DFT results

| Crystal | Symmetry | System | Method | Result |
|---|---|---|---|---|
| Cu3Zn2Ga8 | P2/m, #10 | - | r²SCAN | energy above the convex hull 83 meV/atom; atomisation energy per atom 2.86 eV/atom; DOS at EF 0.28 per eV per atom; bare Sommerfeld coefficient 8.6 mJ/(mol K²); D_calc 7.00 g cm⁻³ |
| V2Ti4C3N3 | P3m1, #156 | - | PBEsol+DMFT | linear specific heat coefficient γ 37.45 mJ/(mol K²) |
| VCo2Ga | P4/mmm, #123 | 33% unlike-species pairs, P4/mmm ordering | PBEsol+DMFT | linear specific heat coefficient γ 35.584 mJ/(mol K²) |
| La2Rh9B6 | P6/mmm, #191 | - | r²SCAN | energy above the convex hull 0.0 meV/atom; atomisation energy per atom 6.24 eV/atom; DOS at EF 0.22 per eV per atom; bare Sommerfeld coefficient 8.8 mJ/(mol K²); D_calc 8.94 g cm⁻³ |
| Hf2PtAl3 | R-3m, #166 | - | r²SCAN | energy above the convex hull 9 meV/atom; atomisation energy per atom 5.69 eV/atom; DOS at EF 0.35 per eV per atom; bare Sommerfeld coefficient 4.98 mJ/(mol K²); D_calc 10.42 g cm⁻³; ΔHf (incl. SOC) -0.823 eV/atom |
| WAs2 | Cmc21 | - | r²SCAN | energy above the convex hull 68 meV/atom; atomisation energy per atom 4.58 eV/atom; DOS at EF 0.18 per eV per atom; bare Sommerfeld coefficient 1.26 mJ/(mol K²); D_calc 10.8 g cm⁻³; ΔHf (incl. SOC) 0.008 eV/atom |
| Y3Ni3Sb4 | I-43d, #220 | - | r²SCAN | energy above the convex hull 50 meV/atom; atomisation energy per atom 4.52 eV/atom; DOS at EF 0.47 per eV per atom; bare Sommerfeld coefficient 11.1 mJ/(mol K²); D_calc 7.27 g cm⁻³; ΔHf (incl. SOC) -0.874 eV/atom |
| ScTi2ZnC | P4/mmm, #123 | - | r²SCAN | energy above the convex hull 88 meV/atom; atomisation energy per atom 5.02 eV/atom; DOS at EF 0.45 per eV per atom; bare Sommerfeld coefficient 5.25 mJ/(mol K²); D_calc 4.69 g cm⁻³ |
| Y2Se | Cmcm | - | r²SCAN+rVV10 | energy above the convex hull 13 meV/atom; atomisation energy per atom 5.14 eV/atom; DOS at EF 0.67 per eV per atom; bare Sommerfeld coefficient 4.74 mJ/(mol K²); D_calc 5.15 g cm⁻³ |
| GaAlAsP | R3m, #160 | - | r²SCAN | phonon contribution to the entropy (T = 50 K) 8.4 J/(mol K); phonon contribution to the entropy (T = 100 K) 30.0 J/(mol K); phonon contribution to the entropy (T = 200 K) 72.0 J/(mol K); phonon contribution to the entropy (T = 298 K) 104.8 J/(mol K); phonon contribution to the entropy (T = 600 K) 169.6 J/(mol K); phonon contribution to the entropy (T = 1000 K) 219.6 J/(mol K) |
| InTa3N6 | Ia-3, #206 | - | PET-MAD, harmonic, at constant volume, on a structure that the potential relaxed and DFT didn't | harmonic heat capacity at 298 K by a learned potential 186 J/(mol K) |
| Ca2Si5N8 | Cc, #9 | - | r²SCAN | phonon contribution to the entropy (T = 50 K) 6 J/(mol K); phonon contribution to the entropy (T = 100 K) 34 J/(mol K); phonon contribution to the entropy (T = 200 K) 110 J/(mol K); phonon contribution to the entropy (T = 298 K) 186 J/(mol K); phonon contribution to the entropy (T = 600 K) 378 J/(mol K); phonon contribution to the entropy (T = 1000 K) 550 J/(mol K) |
| La5Ir2Ge5 | C2/m, #12 | - | r²SCAN | energy above the convex hull 84 meV/atom; atomisation energy per atom 5.31 eV/atom; DOS at EF 0.51 per eV per atom; bare Sommerfeld coefficient 14.3 mJ/(mol K²); D_calc 7.96 g cm⁻³; ΔHf (incl. SOC) -0.865 eV/atom |
| La4NiBr5 | Immm, #71 | - | r²SCAN+rVV10 | energy above the convex hull 17 meV/atom; atomisation energy per atom 4.56 eV/atom; DOS at EF 0.31 per eV per atom; bare Sommerfeld coefficient 7.2 mJ/(mol K²); D_calc 5.57 g cm⁻³ |
| GaAlP2 | P3m1, #156 | - | PBEsol | wavenumber of the lowest-lying optical phonon at the Brillouin zone centre (negative if imaginary) 85.67 1/cm; average linear CTE at 300 K 3.633 ×10⁻⁶ K⁻¹; linear thermal expansion coefficient perpendicular to the c axis at 300 K 3.720 ×10⁻⁶ K⁻¹; c-axis coefficient of thermal expansion (CTE) at 300 K 3.459 ×10⁻⁶ K⁻¹; heat-capacity-weighted average of the mode Grüneisen parameters at 300 K 0.537; constant-pressure heat capacity at 300 K 85.12 J/(mol K) |
| Co2MoGa | Fm-3m | - | r²SCAN | energy above the convex hull 49 meV/atom; atomisation energy per atom 4.56 eV/atom; DOS at EF 0.67 per eV per atom; bare Sommerfeld coefficient 6.28 mJ/(mol K²); D_calc 9.37 g cm⁻³ |